Simulation summary

[r2SCAN+rVV10] CdOI2 [P21/c]: volumetric mass density = 5.56 g cm⁻³, formation energy with respect to competing phases = 37 meV per atom, cohesive energy = 2.42 eV/atom
[DFT (r2SCAN)] Ti3Te4 [C2/m]: percent expansion of the a axis for 1% volume expansion = 0.34, axial strain εb (%) at a volume strain of 1% = 0.31, % change in c per 1% change in cell volume = 0.31
[hybrid DFT (HSE06)] yttrium hafnium nitride (Y2Hf2N3) [C2/m] (remark: doubtful: it includes the strain energy of another functional's geometry): formation enthalpy = -1.6 eV/atom
[DFT (r2SCAN)] AgNi2RuO6 [R3]: mean-field transition temperature TMF = 642 K, Curie–Weiss temperature = -371 K
[DFT (r2SCAN)] Ca6Si2NF [Fm-3m]: shear modulus = 47.3 GPa, Young modulus = 111 GPa, Poisson's ratio ν = 0.17, volumetric mass density = 2.53 g cm⁻³, bulk modulus = 55.5 GPa, universal anisotropy factor AU = 0.01
[DFT (r2SCAN)] calcium yttrium rhodium germanide (CaYRh4Ge4) [P4/mmm]: CIE L* = 75, a* coordinate in CIELAB color space = 2, b* (CIELAB color) = 8, CIELAB chroma C* = 8
[DFT (r2SCAN)] Rb2CdP2O7 [P21/c]: K0 = 36 GPa
[hybrid DFT (HSE06)] Ba6TeSe2S3 [C2/m], (7 1 -2) facet, Ba4TeSeS2 (out of Ba6TeSe2S3) termination above Ba6TeSe2S3, from the bulk band edges: valence band maximum below the vacuum level = 4.7 eV
[r2SCAN+U shifted to the HSE06 gap] strontium iron protactinium oxide (Sr2FePaO6) [Fm-3m]: refractive index extrapolated to infinite wavelength = 2.03, ε∞ = 4.13, n(589 nm) = 2.09, Abbe's number = 27, photon energy hν at the 1 per micron onset of direct absorption = 3.87 eV, computed onset energy in excess of the band gap Eg = 0.27 eV
[r2SCAN+SOC] V3Fe2 [P4/mmm]: spin part of the magnetisation = 0.25 T
[DFT-PBEsol] Cu2SiTe3 [Cc], (0 1 0) facet, 12.5 Å thin film: average distance from each atom to its closest neighbor = 2.513 Å, distance between the top and bottom atomic planes of the slab = 10.54 Å, shortest interatomic distance d_min = 2.471 Å
[DFT (r2SCAN)] copper zinc hafnium sulfide (Cu2ZnHfS4) [I-42m]: lowest ω_opt(Γ) (< 0 if imaginary) = 66.57 1/cm, mean clamped-ion dielectric constant = 7.479, mean long-wavelength refractive index = 2.735
[DFT (r2SCAN)] intermetallic Ti5VPt2 [P-4m2]: largest sphere-integrated spin magnetic moment = 1.24 μB, energy change from the most favourable altermagnetic order to the most favourable competing order = -16 meV per magnetic atom
[r2SCAN shifted to the HSE06 gap] rubidium silver zinc fluoride (Rb2AgZnF6) [I4/mmm]: computed onset energy in excess of the band gap Eg = 0.18 eV, photon energy hν at the 10 per micron onset of direct absorption = 2.39 eV, direct-transition absorption coefficient α(589 nm) = 0.00 per μm, ideal solar cell efficiency for a 0.5 μm thick absorber with direct absorption only = 14.3 %
[DFT (r2SCAN)] intermetallic Hf2CoCu [Fm-3m]: electronic DOS at the Fermi energy = 0.54 per eV per atom
[DFT (r2SCAN)] karrooite (magnesium dititanate) [Cmcm]: depth of the electron polaron state below the conduction band minimum = 0.90 eV, EST (electron) = 0.24 eV, Ti-site electron polaron level below the conduction band edge = 0.90 eV